1. Ga₂PN [P3m1]: PET-OMAD-S (machine-learned potential) volume of the unit cell (Z = 1) 61.96 Å³